DFT results

r2SCAN run on orthorhombic Cs3Rh2O4 (Cmcm, #63) finished: formation energy = -1.19 eV/atom
RPA@r2SCAN run on orthorhombic Ru2Ge (Immm, #71) finished: formation energy = 0.07 eV/atom
r2SCAN+rVV10 run on orthorhombic PtHf2S5 (Cmcm, #63) finished: formation energy = -1.25 eV/atom
LDA run on rhombohedral RbNa2Au3Bi2 (R-3m, #166) finished: formation energy = -0.30 eV/atom
r2SCAN run on Ca3AuGe3 (C2/m) finished: formation energy = -0.77 eV/atom
r2SCAN run on tetragonal LaCu2SiP (I4mm, #107) finished: formation energy = -0.72 eV/atom
r2SCAN run on Y3Pd2 (R-3) finished: formation energy = -0.73 eV/atom
rSCAN run on cubic TaAuZn2 (Fm-3m, #225) finished: formation energy = 0.17 eV/atom